Computed values

DFT-PBEsol gives ZnCdSe₂ (space group Pmc2₁, orthorhombic) a cell volume V of 200.4 Å³ and a number of formula units Z of 2.

DFT-r2SCAN predicts that ScTaIr6 (space group P4/mmm) has a cell volume (Z = 1) of 119.4 Å³.